Simulation summary

crystal  symmetry  method  result
tetragonal MnLi₂F₆  P-42₁m  GGA-PBEsol  unit cell volume (18 atoms) 202.3 Å³
filled skutterudite Fe₄PrP₁₂  -  r2SCAN meta-GGA  conventional cell volume (Z = 2) 473.6 Å³
monoclinic WO₂  P2₁/c  RPBE  cell volume (Z = 4) 138.2 Å³; volume per atom 11.52 Å³
CoBr2  P-3m1  PET-OMATPES (a learned potential that was trained on r²SCAN), at its own relaxed structure and not DFT's  cell volume V (3 atoms) 77.85 Å³; volume per atom 25.95 Å³
monoclinic RbCs₃O₄  C2  RPBE  volume of the conventional unit cell 458.6 Å³; number of atoms in the cell 16; volume per atom 28.66 Å³
tetragonal PdCoSi₂  P4mm  MACE-MPA-0 (machine-learned potential)  cell volume V 50.77 Å³; number of formula units Z 1; volume per atom 12.69 Å³
hexagonal Mg₃Zn  P6₃/mmc  DFT-LDA  cell volume V 147.4 Å³; number of formula units Z 2
Ti2CAs  R3m  GGA-PBEsol  cell volume V (hexagonal axes) 155.1 Å³; number of atoms in the cell 12
rhombohedral Po₂Bi₂S  R-3m  r²SCAN+D3(BJ)  volume of the conventional unit cell (hexagonal axes) 492.8 Å³; number of formula units Z 3
cubic CuRbF₃  -  LAK  unit cell volume 68.34 Å³; number of formula units Z 1
AlRhO3  P63/mmc  r2SCAN meta-GGA  volume of the conventional unit cell (Z = 2) 97.70 Å³
tetragonal MoSe₃  P4/ncc  PBE+D3(BJ)  unit cell volume 434.3 Å³; number of atoms in the cell 16; volume per atom 27.14 Å³